DFT results

rev-vdW-DF2 gives triclinic SrAgI3Br3 (space group P1, #1) (remark: doubtful: it includes the strain energy of another functional's geometry) a mixing enthalpy with respect to P-1 SrAgBr6 and P-1 SrAgI6 of -8.310 meV/atom.